Calculated properties

r²SCAN gives epsilon-VO5P in Cc (at 300 K) a median free path (heat carriers) of 23 nm, a median speed (heat carriers) of 3.3 km/s and a median lifetime (heat carriers) of 6.1 ps.
r²SCAN predicts that Al2HfNd in Pbcm has a density of 6.75 g/cm³, an energy above competing phases of 57 meV/atom and a states at Fermi level of 0.62 per eV per atom.
r²SCAN predicts that MoNb5Ta2 in I4/mmm has a formation energy of -0.03 eV/atom.
DFT-LDA gives MnCoS3 in P21/m a density of states within about 0.2 eV of the Fermi level of 0.501 states/eV per atom, a spin polarisation near the Fermi level of -12.09 % and a largest spin moment on one atom of 2.079 μB.
r2SCAN+D3(BJ) predicts that As4Te3 in R-3m (at 1.5 GPa) has a lowest optical phonon at the zone centre (negative if imaginary) of 40.79 cm⁻¹.
r2SCAN + SOC predicts that AlAgGeSe4 in I-4 has a undoped conductivity over relaxation time (900 K) of 0.00016 ×10¹⁸ per Ω m s.
r²SCAN gives InPt8Fe2 in C2/m a site moments (Fe) of 3.46 μB.
r²SCAN gives La2CuZn4Ga3 in P-4m2 a quadrupole coupling size (Cu) of 1.95 MHz and a highest NQR line (Cu) of 0.973 MHz.
r²SCAN predicts that Cu2Ga2SeS3 in C2 has a field gradient Vzz (Cu) of 1.61 ×10²¹ V/m², a field gradient's asymmetry (Cu) of 0.31, a quadrupole coupling size (Cu) of 8.56 MHz, a highest NQR line (Cu) of 4.35 MHz, a field gradient Vzz (Ga) of -0.45 ×10²¹ V/m² and a field gradient's asymmetry (Ga) of 0.74.
r2SCAN with HSE06 band edges predicts that Al-site Si (SiAl) in AlGaO3 in Pna21 (site 4a at 0.18 0.47 0.2) has a transition level above valence band (+1/0) of 5.26 eV and a transition level below conduction band (+1/0) of 0.02 eV.
r2SCAN+rVV10 gives BiPd2Cs in Pmmn a unscreened plasma energy of free electrons of 3.99 eV, a least unscreened plasma energy over polarisations of 0.67 eV, a lowest plasmon of 17.67 eV, a sunlight absorbed by an opaque piece of 55 %, a daylight through a 10 nm film of 53 % and a width of hyperbolic range of 1.47 eV.
GGA-PBEsol predicts that ZnBe3S2Se2 in R3m has a formation energy of -0.85 eV/atom.